DFT results

Calculations on B27 titanium monosilicide with GGA-PBE yield a unit cell volume (Z = 4) of 119.3 Å³.

With GFN1-xTB (tight binding), we obtain for Al4P3As (R3m) a unit cell volume (hexagonal axes) of 515.2 Å³ and a number of formula units Z of 3.

With PET-MAD-S 1.6 (machine-learned potential), we obtain for ScHfGa (P4/nmm) a unit cell volume (Z = 2) of 127.0 Å³ and a volume per atom of 21.17 Å³.

With r²SCAN, we obtain for Ba4Nb7O15 (P4/mmm) a unit cell volume (Z = 1) of 352.3 Å³.

With r²SCAN, we obtain for rock-salt zirconium monocarbide a unit cell volume of 104.7 Å³, a number of formula units Z of 4 and a volume per atom of 13.09 Å³.

Calculations on Zr2Ga3 (Cmcm) with PET-MAD-S 1.6 (machine-learned potential) yield a unit cell volume (20 atoms) of 366.6 Å³ and a volume per atom of 18.33 Å³.

With GGA-PBEsol, we obtain for PbZnSeTe (R3m) a unit cell volume (hexagonal axes) of 303.9 Å³ and a number of atoms in the cell of 12.

With optPBE-vdW, we obtain for Sc2BiSe (C2/m) a unit cell volume of 191.8 Å³ and a number of atoms in the cell of 8.

With r²SCAN, we obtain for KTlO (C2/m) a unit cell volume of 281.5 Å³ and a number of atoms in the cell of 12.

Calculations on Pd3NiAu2 (P4/mmm) with EAM (force field) yield a unit cell volume (Z = 1) of 89.87 Å³ and a volume per atom of 14.98 Å³.

With r²SCAN+D3(BJ), we obtain for Ca2ZnO3 (Immm) a unit cell volume of 146.4 Å³ and a number of formula units Z of 2.

Calculations on KO8 (I4mm) with HISS yield a unit cell volume of 277.4 Å³ and a number of atoms in the cell of 18.

Calculations on Ti2NbWCo8 (Pmm2) with SevenNet-l3i5 (machine-learned potential) yield a unit cell volume (12 atoms) of 147.6 Å³.

Calculations on La12Ni6Te (Im-3) with r²SCAN yield a unit cell volume of 1087 Å³ and a number of atoms in the cell of 38.

Calculations on BAl7N8 (Pm) with PET-OMat-S (machine-learned potential) yield a unit cell volume of 160.4 Å³, a number of atoms in the cell of 16 and a volume per atom of 10.03 Å³.

Calculations on Zr2SSe2Te (Pm) with r²SCAN+D3(BJ) yield a unit cell volume of 160.2 Å³ and a number of formula units Z of 1.

Calculations on Zn5Ag3Al4 (Cm) with HSE yield a unit cell volume (24 atoms) of 389.6 Å³ and a volume per atom of 16.23 Å³.

With B1WC, we obtain for cubic indium(III) nitride a unit cell volume (Z = 4) of 121.8 Å³.

With r²SCAN, we obtain for rock-salt nickel hydride a unit cell volume (8 atoms) of 49.84 Å³ and a volume per atom of 6.230 Å³.

Calculations on Pt2AuBi6 (Cm) with r²SCAN+rVV10 yield a unit cell volume (18 atoms) of 472.7 Å³ and a volume per atom of 26.26 Å³.

Calculations on Ga4PAs2Bi (P-4m2) with PET-MAD-S 1.6 (machine-learned potential) yield a unit cell volume of 193.6 Å³ and a number of formula units Z of 1.

With GGA-PBEsol, we obtain for Sr3SeTe2 (P-3m1) (remark: doubtful: it relaxed to a cell whose proportions differ from the given one's by over 8%) a unit cell volume of 203.1 Å³ and a number of formula units Z of 1.

With r²SCAN, we obtain for Ba4Hf3PoO12 (I4/m) a unit cell volume (40 atoms) of 605.2 Å³.

With GGA-PBE, we obtain for ordered ZnSe0.5Te0.5 (P-4m2) a unit cell volume (4 atoms) of 106.5 Å³ and a volume per atom of 26.63 Å³.

Calculations on YGa2 (P6/mmm) with BLYP yield a unit cell volume of 66.75 Å³ and a number of atoms in the cell of 3.

With vdW-DF3-opt1, we obtain for zirconium monotelluride (P4/nmm) a unit cell volume of 98.11 Å³ and a number of atoms in the cell of 4.

With r²SCAN, we obtain for BaSrSc6Ta2Os6Sb2 (P4mm) a unit cell volume of 388.1 Å³, a number of formula units Z of 1 and a volume per atom of 21.56 Å³.

Calculations on Y2CoPdSi2 (Pmmn) with GGA-PBE yield a unit cell volume of 429.1 Å³ and a number of atoms in the cell of 24.

With GGA-PBEsol, we obtain for MgZnO2 (P3m1) a unit cell volume of 142.0 Å³ and a number of formula units Z of 3.

Calculations on ThFe2GeSi (I4mm) with r²SCAN yield a unit cell volume (Z = 2) of 170.4 Å³ and a volume per atom of 17.04 Å³.

Calculations on PdPtGe2S8 (C2/m) with DFT-LDA (remark: doubtful: it relaxed to a cell whose proportions differ from the given one's by over 8%) yield a unit cell volume of 417.7 Å³, a number of formula units Z of 2 and a volume per atom of 17.41 Å³.

Calculations on TiMnTe8 (P422) with HISS (remark: doubtful: it relaxed to a cell whose proportions differ from the given one's by over 8%) yield a unit cell volume (10 atoms) of 304.2 Å³ and a volume per atom of 30.42 Å³.